Simulation summary

lanthanum gold oxide LaAuO3 in Pm-3m, cubic
functional: vdW-DF-cx
Poisson's ratio (Hill average): 0.393